First-principles data

PET-OMAD-S (machine-learned potential) predicts that niobium gallium carbide MAX phase (uniaxial [0001] strain of +0.5%) has a cell volume per atom of 14 Å³/atom.
r²SCAN predicts that B8LaY [P42/mnm] has a cell volume per atom of 11 Å³/atom.